Simulation summary

## CrSnO4 (space group No. 12)
r2SCAN+U results
Cr RMS displacement per axis at 298 K: 0.056 angstrom
Sn RMS displacement per axis at 298 K: 0.055 angstrom
O RMS displacement per axis at 298 K: 0.071 angstrom

## CaTe2O5 (space group No. 60)
r2SCAN meta-GGA results
Ca RMS displacement per axis at 298 K: 0.102 angstrom
Te RMS displacement per axis at 298 K: 0.109 angstrom
O RMS displacement per axis at 298 K: 0.136 angstrom

## AgCdGaTe3 (space group No. 8)
r2SCAN+rVV10 results
Ag RMS displacement per axis at 298 K: 0.183 angstrom
Cd RMS displacement per axis at 298 K: 0.160 angstrom
Ga RMS displacement per axis at 298 K: 0.130 angstrom
Te RMS displacement per axis at 298 K: 0.135 angstrom

## Mg15Si (space group P-6m2)
r2SCAN meta-GGA results
Mg RMS displacement per axis at 298 K: 0.122 angstrom
Si RMS displacement per axis at 298 K: 0.148 angstrom